Simulation summary

| formula | space group | functional | result |
|---|---|---|---|
| NbNi4Pd | F-43m | DFT (r2SCAN) | unit-cell volume 291.4 Å³; number of formula units Z 4; volume per atom 12.14 Å³ |
| TiZr2Zn3 | P4/mmm | DFT (PBEsol) | volume of the unit cell 101.1 Å³; number of atoms in the cell 6 |
| Ti2N2ClBr | Pmm2 | DFT (LDA) | unit cell volume 97.12 Å³; number of formula units Z 1; volume per atom 16.19 Å³ |
| Hf3SnO8 | Pmm2 | MACE-MPA-0 (machine-learned potential) | unit cell volume 136.7 Å³; number of atoms in the cell 12 |